Calculated properties

Crystal; Symmetry; System; Functional; Remark; Result
Mg3Te2Se; Cc; F_Se, at the chemical potential limit most favorable to the defect; r2SCAN+rVV10 with HSE06 band edges; -; "formation energy (charge +1, Fermi level at VBM) -0.25 eV; formation energy (charge 0, Fermi level at VBM) 2.07 eV; formation energy (charge -1, Fermi level at VBM) 4.61 eV"
Ca3UO6; R-3; -; HSE06 hybrid DFT; -; "computed min. direct gap 4.17 eV; computed band gap including spin-orbit coupling 3.81 eV"
Zr3PtN; Cmcm; -; r2SCAN meta-GGA; -; "spectral width of the indefinite-permittivity range 0.00 eV; absorptive part ε2 of the interband dielectric function averaged from 800 to 2500 nm 34"
Y5TeSe4; C2/m; -; r2SCAN meta-GGA; -; "rigidity modulus 34 GPa; Young's modulus of elasticity 89 GPa"
PbTi3O7; P21/m; -; r2SCAN meta-GGA; -; "nearest-neighbour Ti–O distance 1.76 Å; nearest-neighbour Pb–O distance 2.34 Å"
LaPtSi3; Fmm2; -; r2SCAN meta-GGA; -; N(E) within ~0.4 eV of EF 0.272 states/eV per atom
Mg4PdTl; I422; -; DFT-LDA; -; minimum optical phonon frequency ω_min at the Γ point (imaginary modes negative) 67.78 cm-1
CdZn2Se3; P3m1; at 1.5 GPa; SCAN+rVV10; -; average volume per atom 23.7 Å^3/atom
SrMg3TiN4; I41/a; -; r2SCAN meta-GGA; -; "in-plane electron effective mass m*ab 0.67 mₑ; c-axis electron effective mass 3.1 mₑ"
Rb2HgGeO4; I-4; -; r2SCAN meta-GGA; -; average volume per atom 18.0 Å^3/atom
CuMn2O6; P-31m; -; r2SCAN meta-GGA; -; formation energy -1.40 eV/atom
Mo(100) on top of Ir(100), coincidence cell 3; -; -; r2SCAN+rVV10; -; "work of separation (WoS) 6.19 J/m2; shortest interatomic distance across the interface 2.52 Å; work function of the film minus that of the substrate -1.53 eV"
(0 0 1) YMg5Rh surface; Cmcm; terminated by Mg over Mg and Mg; r2SCAN meta-GGA; -; work function 3.57 eV
Sc5Bi4Te; I4/m; -; r2SCAN meta-GGA; -; phonon energy at 50% accumulation of the 77 K electrical resistivity 19 meV
V5W4Mn; P4/mmm; -; r2SCAN meta-GGA; -; density 12.2 g cm⁻³
BaSrGaGeN; P21/m; -; r2SCAN+rVV10; may be too low, without LO-TO splitting; ω_max 625 cm-1